Calculated properties

- Sr7CaRh2O12 (R32): HSE calculated bandgap energy 1.5 eV
- Zr₂Ni₂GaSb (No. 122): GGA-PBEsol calculated bandgap energy 0.6 eV
- AgGaSnSe4 (I-4): r²SCAN+rVV10 and r²SCAN elastic modulus c16 0.6 GPa
- ScZrSn (No. 129): r²SCAN average Bader charge of Sc 1.46 e, average Bader charge of Zr 0.50 e, average Bader charge of Sn -1.97 e
- YRh₂/Si(111) interface: r²SCAN with HSE06 band edges (remark: this method failed its lab check) ΦBn 0.56 eV, ΦBp 0.56 eV
- Bi₃Mg₂Sb₃O₁₄ (No. 166), positive charge carriers (holes): r²SCAN + spin-orbit coupling Seebeck coefficient (1e+18 cm⁻³ doping, 600 K) 780 μV/K, Seebeck coefficient (1e+19 cm⁻³ doping, 600 K) 581 μV/K, Seebeck coefficient (1e+20 cm⁻³ doping, 600 K) 383 μV/K, Seebeck coefficient (1e+21 cm⁻³ doping, 600 K) 182 μV/K
- Sr₂GeSe₂S₂ (No. 40): r²SCAN + spin-orbit coupling valence-band spin splitting 0.00 meV, α (VB spin splitting) 0.15 eV Å, SOC-induced conduction-band spin splitting 0.00 meV
- Sr₂NpHfO₆ (No. 12): r²SCAN+U ΔEf -3.6 eV per atom